Q: What does DFT (r2SCAN) give for Sc$_2$AsTe (space group #166)?
A: The Drude plasma frequency is 3.73 eV, the Fermi-surface rms average of v$_F$ is 5.02 ×10⁵ m/s, the product of resistivity and mean free path is 18.4 ×10⁻¹⁶ Ω m², the minimum plasma frequency is 2.59 eV, the plasma frequency along the direction where it is highest is 4.18 eV and the ρ × λ (best axis) is 14.7 ×10⁻¹⁶ Ω m².

Task: estimate the DFT (r2SCAN) result for cubic Hf3N4 (space group I-43d).
Answer: cohesive energy per atom with spin-orbit coupling (SOC) 7.10 eV per atom

Q: What does r2SCAN+U give for Rh$_4$Ni$_3$SrO$_{12}$ (space group #204)?
A: The magnetic moment on the nickel atom is 1.47 Bohr magnetons, the magnetic moment on the rhodium atom is -0.36 Bohr magnetons and the magnetic moment on the oxygen atom is -0.09 Bohr magnetons.

Task: estimate the DFT (r2SCAN) result for the (311) facet of Ti$_7$AlN$_8$ (space group #225) (terminated by 4 N, with 4 Ti beneath).
Answer: workfunction 4.4 eV

Task: estimate the r2SCAN+rVV10 result for a ferroelectric orthorhombic HfO$_2$(110)/tetragonal AlGaAs$_2$(100) [zincblende (110)] junction.
Answer: interface separation energy 1.24 J m⁻², shortest nearest-neighbour distance across the interface 1.74 Å and interfacial dipole -1.60 eV

Q: What does r2SCAN+U give for CrRb$_2$O$_3$ (space group #15)?
A: The energy separation between the spin-up and spin-down valence band maxima is 1.71 eV and the absolute difference between majority- and minority-spin CBM energies is 0.79 eV.

Q: What does r2SCAN+rVV10 give for VCu$_2$S$_4$ (space group #111)?
A: The monolayer total magnetic moment is 0.95 μB per formula unit, the overall nucleus-to-nucleus thickness of the 2D sheet is 2.46 Å, the monolayer strain on release from the crystal is 0.0 %, the bulk interlayer spacing is 4.96 Å and the closest interlayer contact distance is 3.56 Å.

Q: What does DFT (r2SCAN) give for a neutral nickel-site vacancy (V$_{Ni}$) in NiPtY$_2$C (space group #123) (30-atom supercell, elemental reference states)?
A: The E$_{form}$ is 3.1 eV.

Q: What does hybrid DFT (HSE06) give for GaCdTlF$_6$ (space group #74)?
A: The theoretical minimum direct band gap is 5.76 eV, the theoretical E$_g$^SOC is 5.61 eV and the theoretical lowest direct bandgap including spin-orbit interaction is 5.68 eV.

Q: What does DFT (r2SCAN) give for the (201) facet of Ni$_3$P$_2$ (space group #12) (Ni-terminated, with P beneath)?
A: The workfunction is 4.8 eV.

Q: What does DFT-PBEsol give for the (100) facet of ordered Cd$_{0.5}$Hg$_{0.5}$S (space group #33) (slab thickness = 10.8 Å)?
A: The E$_{vac}$ − E$_{VBM}$ is 5.7 eV.

Task: estimate the hybrid DFT (HSE06) result for ordered Mg$_{0.75}$Hg$_{0.25}$Te (space group #215).
Answer: atomic volume 34 Å³ per atom